First-principles data

B1 MnO by Boltzmann equation in r2SCAN+rVV10 (remark: without scattering by spins) => lattice thermal conductivity anisotropy ratio κ_max/κ_min at 300 K (BTE, r2SCAN) 1.00, lowest directional κ_L at 300 K (r2SCAN, phonon BTE) 11.80 W/m-K, average lattice thermal conductivity at 300 K from the Boltzmann transport equation with r2SCAN 11.80 W/m-K; vs expt.: thermal conductivity = 0.1 W/(cm K) (single crystal, 310 K, Verneuil-grown, unannealed)